Simulation summary

When Si substituting for B in rhombohedral sodium metathioborate (R-3c) is calculated with HSE06, the transition level above valence band (+1/0) is 1.95 eV, the transition level below conduction band (+1/0) is 1.55 eV, the transition level above valence band (0/-1) is 2.13 eV and the transition level below conduction band (0/-1) is 1.36 eV. We ran r2SCAN with HSE06 band edges on a Ru vacancy defect in arsenopyrite-type RuSbTe (remark: further charges may be stable) and found that its unpaired electrons (charge +1) is 1 and its unpaired electrons (charge -1) is 1. When hexagonal Cu2Pd3Sr (P6/mmm) is calculated with r²SCAN, the quadrupole coupling size (Pd) is 138 MHz, the highest NQR line (Pd) is 39.3 MHz, the field gradient Vzz (Cu) is -4.95 ×10²¹ V/m², the field gradient's asymmetry (Cu) is 0.00, the quadrupole coupling size (Cu) is 26.3 MHz and the highest NQR line (Cu) is 13.2 MHz. When tetragonal SnMn2AgSe4 (I-42m) is calculated with r2SCAN+rVV10, the elastic constant (C11) is 57.0 GPa, the elastic constant (C12) is 44.9 GPa, the elastic constant (C13) is 46.3 GPa, the elastic constant (C33) is 61.8 GPa, the elastic constant (C44) is 4.8 GPa and the elastic constant (C66) is 14.2 GPa. When orthorhombic potassium triniobate (Cmcm) is calculated with optB88-vdW, the formation energy is -2.87 eV per atom. When orthorhombic MoWTaTi (Cmm2) is calculated with PBEsol, the Poisson's ratio (Hill average) is 0.360, the longitudinal speed of sound in a polycrystal is 4.885 km/s, the transverse speed of sound in a polycrystal is 2.287 km/s and the elastic Debye temperature is 304.3 K. When tetragonal PdTa2 (P4/nmm) (under 2 GPa pressure) is calculated with CHGNet 0.3.0 (machine-learned potential), the volume is 17.1 Å³ per atom. We ran HSE06+D3(BJ) on an atomically thin sheet of monoclinic NbZrTe4 (C2/m) (thickness of 2 layers) and found that its calculated band gap is 0.00 eV. We ran HSE06 on Na10O3Br4 (I4/mmm) and found that its calculated least direct gap is 3.39 eV and its calculated band gap with spin-orbit coupling is 3.38 eV. We ran r2SCAN+rVV10 with HSE06 band edges on a GeS/ZrSeS heterobilayer and found that its electron barrier from the lower sheet into the upper is 1.63 eV. When BaNb4O6(001) on InGaAs2(001) [zincblende (100)] is calculated with r2SCAN+rVV10, the shortest distance across is 1.91 Å and the interface dipole is -3.12 eV. We ran r2SCAN + spin-orbit coupling on AcBiO4 (I41/a) and found that its valence spin splitting is 0.00 meV, its valence spin splitting coefficient α is 0.00 eV Å, its conduction spin splitting is 0.00 meV and its conduction spin splitting coefficient α is 0.00 eV Å. We ran SevenNet-0+D3(BJ) (machine-learned potential) on monoclinic Zn2SrCl6 (C2/m) and found that its formation energy is -1.69 eV per atom. When orthorhombic ZnSr2BaO4 (Cmcm) is calculated with r²SCAN, the quadrupole coupling size (Sr) is 10.8 MHz, the highest NQR line (Sr) is 1.80 MHz, the field gradient Vzz (Zn) is -3.71 ×10²¹ V/m², the field gradient's asymmetry (Zn) is 0.35, the quadrupole coupling size (Zn) is 10.9 MHz and the highest NQR line (Zn) is 3.21 MHz. When Al substituting for Mg neighboring Na substituting for Mg in periclase (magnesium oxide) is calculated with r²SCAN, the binding energy (positive if they attract) (Al_Mg(+1) + Na_Mg(-1) → Al_Mg–Na_Mg(0)) is 0.42 eV. We ran PET-MAD-S 1.6 (machine-learned potential) on hexagonal Al3RhIr2Zr3 (P-62m) and found that its shear modulus (Hill average) is 49.52 GPa, its Young's modulus (Hill average) is 133.8 GPa, its elastic constant C11 is 244.8 GPa, its elastic constant C12 is 92.57 GPa, its elastic constant C13 is 145.2 GPa and its elastic constant C33 is 143.8 GPa.